DFT-HSE06 predicts that a P vacancy in Be2SnGeP4 (I-4, no. 82) has a donor level (+1/0) above Ev of 0.65 eV, a donor level (+1/0) below Ec of 0.98 eV, an acceptor level (0/-1) above Ev of 1.13 eV and an acceptor level (0/-1) below Ec of 0.50 eV.

r²SCAN with HSE06 band edges predicts that a B substitutional on Si in K2Si2O5 (Cc, no. 9) (4a (0.34, 0.48, 0.64)) has a donor level (+1/0) above Ev of 0.34 eV, a donor level (+1/0) below Ec of 5.83 eV, an acceptor level (0/-1) above Ev of 2.19 eV and an acceptor level (0/-1) below Ec of 3.98 eV.

DFT-HSE06 predicts that a Ti-on-Mg antisite defect in LiNbO3-type MgTiO3 (R3c, no. 161) has a double donor level (+2/+1) above Ev of 3.79 eV, a double donor level (+2/+1) below Ec of 1.32 eV, a donor level (+1/0) above Ev of 4.56 eV, a donor level (+1/0) below Ec of 0.55 eV, an acceptor level (0/-1) above Ev of 4.67 eV and an acceptor level (0/-1) below Ec of 0.44 eV.

r²SCAN with HSE06 band edges gives N on Se's site in LaSeF (P63/mmc) a transition level (+3/+1) above Ev of 0.48 eV, a transition level (+3/+1) below Ec of 2.14 eV, a transition level (+1/-1) above Ev of 1.22 eV and a transition level (+1/-1) below Ec of 1.41 eV.

DFT-HSE06 gives Ce on Li's site in Li3BO3 (P21/c) (site 4e at 0.01 0.23 0.48) a triple donor level (+3/+2) above Ev of 0.65 eV, a triple donor level (+3/+2) below Ec of 6.62 eV, a double donor level (+2/+1) above Ev of 4.86 eV, a double donor level (+2/+1) below Ec of 2.41 eV, a donor level (+1/0) above Ev of 5.02 eV and a donor level (+1/0) below Ec of 2.25 eV.

DFT-HSE06 predicts that an Au substitutional on Hf in glassy O66.67Hf33.33 (averaged over sites) (remark: this method failed its lab check; a learned potential made the glass) has a transition level (-1/-3) above Ev of 2.79 eV and a transition level (-1/-3) below Ec of 2.82 eV.

r²SCAN with HSE06 band edges predicts that a Zn vacancy in ZnAlON (Pmc21, no. 26) has a double acceptor level (-1/-2) above Ev of 2.40 eV and a double acceptor level (-1/-2) below Ec of 1.05 eV.

r²SCAN with HSE06 band edges gives a H interstitial in Al4CO4 (Cmc21, no. 36) a transition level (+1/-1) above Ev of 3.58 eV and a transition level (+1/-1) below Ec of 1.60 eV.

DFT-HSE06 predicts that a Nb substitutional on Ti in TiGe2O6 (C2/c, no. 15) has a donor level (+1/0) above Ev of 4.24 eV and a donor level (+1/0) below Ec of 0.88 eV.

DFT-HSE06 gives a S substitutional on O next to a C substitutional on O in α-quartz SiO2 (remark: C_O–S_O(-1) has rearranged away from the named sites; C_O–S_O(-2) has rearranged away from the named sites) a double acceptor level (-1/-2) above Ev of 5.12 eV and a double acceptor level (-1/-2) below Ec of 2.66 eV.

r²SCAN with HSE06 band edges gives an Al substitutional on Si in Ag6SiO4(SeO4) (I41/amd, no. 141) an acceptor level (0/-1) above Ev of 0.19 eV and an acceptor level (0/-1) below Ec of 0.62 eV.

DFT-HSE06 predicts that a Gd substitutional on Zn in MgZn4S5 (P3m1, no. 156) (Wyck. 1b, frac. coords. 1/3 2/3 0.1) (remark: further charges may be stable; 4f levels left out) has a donor level (+1/0) above Ev of 3.40 eV and a donor level (+1/0) below Ec of 0.05 eV.